Computed values

nickel silver fluoride (NiAgF$_4$) [Cmmm] by PBEsol+SOC -> mean density of states in a window of roughly ±0.2 eV centred on E$_F$ 0.404 states/eV per atom, largest on-site spin moment 1.035 μ_B, max. abs. orbital moment on a single atom 0.117 μ_B
C12H8B2Br2O2 [P21/c] by hybrid DFT (HSE06) -> computed bandgap 3.46 eV
potassium sodium molybdenum oxide (K$_2$NaMoO$_4$) [I-4] by hybrid DFT (HSE06) -> computed bandgap 2.23 eV
NaUBr6 [C2] by r2SCAN+U -> n(U 6d) per atom summed over filled states 2.5, n(U 5f) per atom summed over filled states 2.7, barycentre of the filled part of the U 5f band referenced to the valence band edge E$_v$ -0.77 eV, n(Br 4p) per atom summed over filled states 5.2, barycentre of the filled part of the Br 4p band referenced to the valence band edge E$_v$ -1.22 eV
LuHfPt$_2$Sn$_2$ intermetallic [I-42d] by DFT (r2SCAN) -> formation enthalpy -1.09 eV atom⁻¹
Ba2SnWO6 [P21/c] by hybrid DFT (HSE06) -> computed min. direct gap 2.63 eV
Cs2NaCdF6 [Fm-3m], at 4 GPa by DFT (PBEsol) -> wavenumber of the lowest-lying optical phonon at the Brillouin zone centre (negative if imaginary) 76.52 cm⁻¹
yttrium hafnium niobium oxide (YHfNbO$_6$) [P-31c], in the LaHfNbO$_6$ lattice by DFT (r2SCAN) -> wavenumber of the lowest-lying optical phonon at the Brillouin zone centre (negative if imaginary) 26.46 cm⁻¹, average electronic part of the relative permittivity 4.280, direction-averaged n(0) 2.069, birefringence n$_∥$ − n$_⊥$ relative to the optic axis -0.213
Cs$_2$Au$_5$In$_8$ intermetallic [P3m1] by DFT (r2SCAN) -> compression modulus 34 GPa
ordered ZnS$_{0.6}$Se$_{0.2}$Te$_{0.2}$ [R3m] by Stillinger-Weber (force field) -> wavenumber of the lowest-lying optical phonon at the Brillouin zone centre (negative if imaginary) 47.53 cm⁻¹
PdIn$_2$Ga$_3$ intermetallic [P6$_3$/mmc] by DFT (r2SCAN) -> plasma frequency 7.01 eV, RMS Fermi velocity 10.8 ×10⁵ m/s, λ × ρ$_0$ 11.4 ×10⁻¹⁶ Ω m², smallest principal plasma frequency 5.58 eV, max. plasma freq. 7.63 eV, ρ × λ (best axis) 10.0 ×10⁻¹⁶ Ω m²
calcium zirconium vanadium oxide (CaZrV$_2$O$_8$) [I-4m2] by DFT (r2SCAN) -> E above hull 0.0 meV per atom, cohesive energy per atom 6.39 eV atom⁻¹, theoretical density 3.97 g/cm³
SiSe [Cmc21] by r2SCAN+rVV10 shifted to the HSE06 gap -> computed energy difference ΔE (absorption onset minus band gap) 0.14 eV, ideal PCE at 0.5 μm absorber thickness (direct transitions only) 27.9 %
Sc$_4$CBi$_2$ [I4/mmm] by DFT (r2SCAN) -> Sc 3d PDOS at E$_F$ (states/eV/Sc atom) 1.13, C 2p PDOS at E$_F$ (states/eV/C atom) 0.062, Bi 6s PDOS at E$_F$ (states/eV/Bi atom) 0.008, Bi 6p PDOS at E$_F$ (states/eV/Bi atom) 0.067
Li$_4$(O$_2$)$_9$ [P2$_1$/c] by DFT (r2SCAN) -> bandgap pressure coefficient α$_P$ -27.4 meV/GPa, computed volume deformation potential of the band gap a$_V$ 0.27 eV, computed dE_g^dir/d ln V 0.37 eV, logarithmic derivative of the magnetic moment with respect to volume 0.02, bulk modulus (K) 9.9 GPa
Zr$_3$Ru$_3$Si$_2$Ge [P-6] by DFT (PBEsol) -> computed bandgap 0.00 eV
silver vanadium fluoride (AgVF$_6$) [P4$_2$/mcm], neutral F vacancy (Vac$_{\mathrm{F}}$) (site 2 of 2), simulation box of 32 atoms by DFT (r2SCAN) -> average outward displacement of the defect's nearest neighbors 0.482 Å, maximum host-atom displacement 0.644 Å
molybdenum manganese boride (MoMn$_2$B$_4$) [Immm] by r2SCAN+SOC -> m$_{orb}$(Mo) for M ∥ a -0.003 μ_B, orbital moment μ$_L$ of Mo for b-axis magnetisation 0.000 μ_B
2H-tungsten disulfide, N–H complex (N$_{\mathrm{S}}$–H$_{\mathrm{i}}$) by hybrid DFT (HSE06) (remark: shallow levels aren't counted) -> q (only stable state) 0 e
Zr$_5$Co$_4$Cu intermetallic [P4/mmm] by hybrid DFT (HSE06) -> computed bandgap 0.00 eV
ordered RhAsTe$_{0.25}$Se$_{0.75}$ [R3] by DFT (r2SCAN) -> m$_h$* (harmonic average over directions) 0.368 m_0, Hill-averaged shear modulus G$_H$ 88.47 GPa, Young's modulus E in the Hill approximation 218.7 GPa, ΔE$_{mix}$ vs. P213 RhAsTe and P213 RhAsSe 19.04 meV per atom, polycrystalline Poisson's ratio ν (Hill average) 0.236, longitudinal sound speed in the polycrystalline material 5.611 km/s
CdHg5Se2Te4 [Cm] by Stillinger-Weber (force field) (remark: without LO-TO splitting) -> highest-frequency Γ mode without LO–TO splitting 227 cm⁻¹
silver magnesium tin telluride (AgMgSn$_2$Te$_4$) [P2/m] by r2SCAN+rVV10 -> n(Ag 4d) per atom summed over filled states 9.9, barycentre of the filled part of the Ag 4d band referenced to the Fermi energy -4.33 eV, n(Sn 5s) per atom summed over filled states 1.8, barycentre of the filled part of the Sn 5s band referenced to the Fermi energy -6.38 eV, n(Sn 5p) per atom summed over filled states 2.0, n(Te 5s) per atom summed over filled states 1.8
film of GaSb(110) on CuNbO$_3$(110) by r2SCAN+rVV10 with HSE06 band edges -> band offset VBM(film) − VBM(substrate) 1.69 eV, band offset CBM(film) − CBM(substrate) 0.0672 eV
hafnium zirconium nitride (HfZr$_5$N$_6$) [P-6m2] by PET-MAD-S 1.6 (machine-learned potential) (remark: without LO-TO splitting) -> highest-frequency Γ mode without LO–TO splitting 635 cm⁻¹
bismuth aluminum oxide (Bi$_3$AlO$_6$) [Cmc2$_1$] by DFT (r2SCAN) -> electron effective mass along [100] 0.53 m_0, effective electron mass in the c direction 0.98 m_0, electron effective mass along b 1.3 m_0
hafnium niobium carbide (HfNbC) [Pmn2$_1$] by DFT (r2SCAN) -> N(E$_F$) 0.35 per eV per atom
MgSiP$_2$ (magnesium silicon phosphide) [Pna2$_1$], T = 300 K by DFT (r2SCAN) -> lattice thermal conductivity κ$_L$ in the a direction 21 W m-1 K-1, lattice thermal conductivity along [010] 23 W m-1 K-1, c-axis lattice thermal conductivity 21 W m-1 K-1
Zn$_6$Se$_2$TeS$_3$ [P1] by SevenNet-0+D3(BJ) (machine-learned potential) -> formation enthalpy -0.70 eV atom⁻¹
Cu4Hg2SiGeS8 [Pm] by DFT (r2SCAN) -> m$_h$* (harmonic average over directions) 0.449 m_0, maximum zone-centre vibrational frequency of the computational cell 501.0 cm⁻¹, ΔE$_{mix}$ vs. Pmn21 Cu$_2$HgSiS$_4$ and Pmn21 Cu$_2$HgGeS$_4$ 0.708 meV per atom
ScZrCu intermetallic [Fmmm] by DFT (r2SCAN) -> N(E$_F$) 0.47 per eV per atom
UAu2 [P6/mmm] by DFT (r2SCAN) -> theoretical density 16.7 g/cm³